DFT results

Formula; Space group; System; Functional; Remark; Result
diamond cubic Si; Fd-3m; interstitial P, in the growth that favours it most; r²SCAN with HSE06 band edges; -; "defect formation energy of the +1 charge state for EF at the valence band edge 3.02 eV; defect formation energy of the 0 charge state for EF at the valence band edge 3.62 eV; defect formation energy of the -1 charge state for EF at the valence band edge 4.39 eV"
α-NaFeO2-type SrHfN₂; R3̄m; Sr vacancy (V_Sr), at the chemical potential limit most favorable to the defect; r²SCAN with HSE06 band edges; -; "defect formation energy of the +3 charge state for EF at the valence band edge 2.07 eV; defect formation energy of the +1 charge state for EF at the valence band edge 2.98 eV; defect formation energy of the -2 charge state for EF at the valence band edge 3.31 eV"
orthorhombic strontium zirconium oxide; Pnma; Zr antisite on the Sr site (Zr_Sr), at the chemical potential limit most favorable to the defect; r²SCAN with HSE06 band edges; further charges may be stable; "defect formation energy of the +2 charge state for EF at the valence band edge -7.34 eV; defect formation energy of the +1 charge state for EF at the valence band edge -2.60 eV"
KZn₄P₃; R3̄m; Ba replacing K (Ba_K), at the chemical potential limit most favorable to the defect; r²SCAN with HSE06 band edges; further charges may be stable; "defect formation energy of the +1 charge state for EF at the valence band edge 0.11 eV; defect formation energy of the 0 charge state for EF at the valence band edge 1.30 eV"
double perovskite lanthanum magnesium titanate; -; Al replacing Mg (Al_Mg), at the chemical potential limit most favorable to the defect; r²SCAN with HSE06 band edges; further charges may be stable; "defect formation energy of the +1 charge state for EF at the valence band edge -3.87 eV; defect formation energy of the 0 charge state for EF at the valence band edge 0.52 eV"
α-Hf(HPO₄)₂·H₂O; -; Cl replacing O (Cl_O), at (0.27, 0.72, 0.77), Wyckoff 4e, for the growth condition that minimizes the defect's E_f; r²SCAN+rVV10 with HSE06 band edges; -; "defect formation energy of the +1 charge state for EF at the valence band edge -2.12 eV; defect formation energy of the -1 charge state for EF at the valence band edge 6.53 eV"
Li2MgBr4; Cmmm; Li vacancy, in the growth that favours it most; r²SCAN with HSE06 band edges; further charges may be stable; "defect formation energy of the +1 charge state for EF at the valence band edge 1.73 eV; defect formation energy of the 0 charge state for EF at the valence band edge 1.43 eV; defect formation energy of the -1 charge state for EF at the valence band edge 2.83 eV"
zirconium titanate (ZrTiO₄); P2/c; Al replacing Ti (Al_Ti), at the chemical potential limit most favorable to the defect; r²SCAN with HSE06 band edges; -; "defect formation energy of the 0 charge state for EF at the valence band edge 1.83 eV; defect formation energy of the -1 charge state for EF at the valence band edge 2.83 eV"
BaAgSeF; P4/nmm; K replacing Ba (K_Ba), at the chemical potential limit most favorable to the defect; r²SCAN with HSE06 band edges; -; "defect formation energy of the 0 charge state for EF at the valence band edge 0.57 eV; defect formation energy of the -1 charge state for EF at the valence band edge 0.64 eV"
SrSn(PO₄)₂; C2/c; O self-interstitial (Oᵢ), at the chemical potential limit most favorable to the defect; r²SCAN with HSE06 band edges; -; "defect formation energy of the +2 charge state for EF at the valence band edge 1.20 eV; defect formation energy of the +1 charge state for EF at the valence band edge 1.43 eV; defect formation energy of the 0 charge state for EF at the valence band edge 3.10 eV; defect formation energy of the -1 charge state for EF at the valence band edge 6.49 eV; defect formation energy of the -2 charge state for EF at the valence band edge 10.56 eV"
LiHo3Ge2O8F2; C2/c; O vacancy, site 8f at 0.23 0.41 0.67, in the growth that favours it most; r²SCAN with HSE06 band edges; further charges may be stable; "defect formation energy of the +2 charge state for EF at the valence band edge -4.75 eV; defect formation energy of the +1 charge state for EF at the valence band edge -1.55 eV; defect formation energy of the 0 charge state for EF at the valence band edge 1.00 eV"
Ti2Ni2AlBi; I-42d; Ni vacancy, in the growth that favours it most; r²SCAN with HSE06 band edges; -; "defect formation energy of the +4 charge state for EF at the valence band edge 1.20 eV; defect formation energy of the +3 charge state for EF at the valence band edge 1.00 eV; defect formation energy of the +2 charge state for EF at the valence band edge 0.99 eV; defect formation energy of the +1 charge state for EF at the valence band edge 1.15 eV; defect formation energy of the 0 charge state for EF at the valence band edge 1.47 eV"